HSE06 gives monoclinic Ba₂BiSbO₆ (+1% uniaxial strain along [100]) a calculated direct band gap of 3.932 eV.

PET-MAD-S 1.6 (machine-learned potential) gives ZrAuSb (Pnma) a lowest Γ-point phonon frequency excluding acoustic modes (imaginary reported as negative) of 22.08 cm-1.

r2SCAN shifted to the HSE06 gap gives Rb2Hg(CO3)2 (C2/m) a calculated absorption onset relative to the band gap of 0.69 eV, a direct absorption edge (α = 10 μm⁻¹) of 5.41 eV, a direct contribution to the absorption coefficient at 589 nm of 0.00 per μm and an ideal solar conversion efficiency of a 0.5 micron thick PV cell without phonon-assisted absorption of 2.9 %.

r2SCAN predicts that orthorhombic Y₂AcS₄ (Cmcm) has a minimum Y–S interatomic distance of 2.70 angstrom and a minimum Ac–S interatomic distance of 2.97 angstrom.

r2SCAN gives rhombohedral CaAu₄Zn₂Sn (R-3m) an electronic density of states N(E_F) with SO coupling of 0.41 per eV per atom.

r2SCAN gives chalcopyrite ZnGeAs₂ (I-42d) (temperature: 300) a κ_L,c(300 K) from DFT (r2SCAN) + phonon BTE of 20.13 W/(m·K). Experiment gives ZnGeAs2 (I-42d) a thermal conductivity of 0.11 W/(cm K) (300 K).

r2SCAN predicts that cubic ScCo₄Zn (F-43m) has a saturation magnetisation μ_0M_s of 0.89 T and a Fermi-level spin polarization of -55 %.

r2SCAN gives Cu6CdFe2Sn3S12 (I-4) a largest local moment of 3.24 μB, a saturation magnetisation μ_0M_s of 0.00 T and an E(lowest non-FM order) − E(FM) of -6 meV per magnetic atom.

r2SCAN gives tetragonal SrEuH₂Cl₂ (P4mm) a saturation magnetisation μ_0M_s of 0.71 T.

r2SCAN+rVV10 gives hexagonal AuSn(10-10) on tetragonal Ti₂N(111) a work per unit area to separate the interface into two free surfaces of 2.76 J/m², a shortest film–substrate distance of 2.69 angstrom and a ΔΦ (AuSn relative to Ti₂N) of 0.00 eV.

r2SCAN+rVV10 gives C12H19NO6 (P21) an electron density-of-states effective mass of 5.1 m_e, a N_C (300 K) of 2.9e+20 cm⁻³, an energy difference between the first and second conduction bands of 0.24 eV, a hole effective mass m_p* of 4.1 m_e, a valence band DOS mass of 5.3 m_e and a valence band effective density of states N_v at 300 K of 3.1e+20 cm⁻³.

r2SCAN+rVV10 predicts that monoclinic Y₆Te₅S (C2/m) has a lightness in the CIE L*a*b* color space of 62, an a* (CIELAB colour) of 10, a b* coordinate in CIELAB colour space of 21 and a metric chroma C*_ab of 23.

r2SCAN gives tetragonal RbMg₄As₃ (P4/mmm) a calculated bandgap energy of 1.5 eV.

an independent-particle absorption spectrum (r2SCAN, shifted to HSE06's gap) predicts that La3BiO6 (R-3) (gap: HSE06, wavelength: 589, thickness: 500) has a calculated optical absorption edge minus bandgap of 0.16 eV, a refractive index at 589 nm of 2.15 and a Δn(589 nm) of 0.028.

HSE06 predicts that AlAsSSe3 (P1) (+1.6% uniaxial strain along [010]) has a calculated direct band gap of 2.138 eV, an energy relative to the unstrained structure of 0.422 meV atom⁻¹ and a uniaxial tensile stress (negative in compression) of 0.306 GPa.

r2SCAN+rVV10 predicts that monoclinic Lu₂O₂ICl (C2/m) has a Lu 5d PDOS per atom integrated over occupied states of 1.3, a lutetium 5d band centre (filled states only, valence band top at zero) of -3.27 eV, a Lu 4f PDOS per atom integrated over occupied states of 14, a lutetium 4f band centre (filled states only, valence band top at zero) of -2.83 eV, an O 2p PDOS per atom integrated over occupied states of 4.9 and an oxygen 2p band centre (filled states only, valence band top at zero) of -3.08 eV.